| Crystal | Space group | Case | Theory | Bulk modulus B [GPa] | measured |
|---|---|---|---|---|---|
| cubic PdAs₂ (palladium arsenide) | #205 | - | DFT-PBEsol | 129 | - |
| tetragonal TiNb₃Re₄C₂ (titanium niobium rhenium carbide) | #99 | - | DFT-r2SCAN | 287 | - |
| Al | - | - | SevenNet-0 (machine-learned potential) | 81 | bulk modulus = 76 GPa (fcc, 298 K, from elastic constants) |
| tetragonal PaPbSb (protactinium lead antimonide) | #129 | - | r2SCAN+rVV10 | 85 | - |
| Pd | - | - | DFT-r2SCAN | 185 | bulk modulus = 180.8 GPa (300 K) |
| hexagonal LiRh₆SiP₃ | #187 | - | DFT-r2SCAN | 214 | - |
| CoNi5O6 | P-3m1 | - | PET-OMat-S (machine-learned potential) | 180 | - |
| hexagonal CaRu₆B₄ (calcium ruthenium boride) | #187 | - | DFT-PBE | 237 | - |
| cubic Na₄HI₃ | #221 | - | DFT-PBE | 15 | - |
| ScInN2 | P3m1 | - | DFT-PBEsol | 127 | - |
| orthorhombic intermetallic EuZnSn | #62 | - | DFT-r2SCAN | 51 | - |
| tetragonal YLi₂B₂C | #139 | - | DFT-r2SCAN | 80 | - |
| Rb2Sn2S3 | I213 | - | r2SCAN+rVV10 | 14 | - |
| Sr3SnTe4 | Pm-3m | - | DFT (LDA) | 41 | - |
| double perovskite Cs₂NaYCl₆ | - | - | DFT-PBEsol | 21 | - |
| tetragonal LaNi₂B₂C | #139 | - | DFT-r2SCAN | 174 | - |
| rhombohedral NaTaN₂ (sodium tantalum nitride) | #166 | non-spin-polarized | DFT-r2SCAN | 147 | - |
| tetragonal CsSnI₃ (cesium tin iodide) | #127 | - | r2SCAN+rVV10 | 19 | - |
| cubic Li | #229 | under 3 GPa | DFT-PBE | 23 | Li (Im-3m) at ambient pressure: bulk modulus = 11.8 GPa (298 K, isothermal) |
| Na4SnS4 | P-421c | - | r2SCAN+rVV10 | 29 | - |
| hexagonal intermetallic LaAu₂Bi | #194 | - | DFT-r2SCAN | 79 | - |
| cubic intermetallic W₃Ni | #221 | - | MACE-MPA-0 (machine-learned potential) | 286 | - |
| tetragonal In₃P₂As | #119 | - | PET-OMAD-S (machine-learned potential) | 61 | - |
| B2 NiAl | - | - | DFT-PBEsol | 173 | bulk modulus = 166 GPa |